Computed values

DFT-PBE gives Na2H2SbI (space group Pm) a volume of the conventional unit cell of 143.5 Å³ and a number of atoms in the cell of 6. DFT (r2SCAN) predicts that Ta2Nb2Ru (space group R-3m) has a volume of the conventional unit cell (hexagonal axes) of 253.9 Å³ and a number of formula units Z of 3. DFT (r2SCAN) gives BaGaCuS3 (space group Cmcm) a volume of the conventional unit cell of 496.3 Å³ and a number of formula units Z of 4. MACE-MPA-0 (machine-learned potential) gives Ti8Co3Ni (space group C2/m) a volume of the conventional unit cell of 347.5 Å³ and a number of formula units Z of 2. r2SCAN+rVV10 predicts that C9H10NO12Pr (space group P-1) has a volume of the conventional unit cell (66 atoms) of 617.1 Å³. DFT (r2SCAN) gives Au2Cu8Si (space group C2/m) a volume of the conventional unit cell of 279.6 Å³ and a number of formula units Z of 2. PET-OMat-S (machine-learned potential) predicts that Na3EuBi2S6 (space group C2/m) has a volume of the conventional unit cell (Z = 2) of 586.6 Å³ and a volume per atom of 24.44 Å³. B3LYP gives NaCu15Al16Se24S8 (space group P1) a volume of the conventional unit cell of 1423 Å³, a number of atoms in the cell of 64 and a volume per atom of 22.24 Å³. DFT-PBEsol gives SnGe3Si6 (space group Imm2) a volume of the conventional unit cell of 440.1 Å³ and a number of formula units Z of 2. DFT (r2SCAN) gives V5ReN4 (space group P-6m2) a volume of the conventional unit cell of 96.90 Å³ and a number of formula units Z of 1. r2SCAN+U+rVV10 gives CrIrCl6 (space group C2) a volume of the conventional unit cell (16 atoms) of 353.1 Å³. optB86b-vdW predicts that platinum digermanide (space group Fm-3m) has a volume of the conventional unit cell of 221.2 Å³ and a number of atoms in the cell of 12.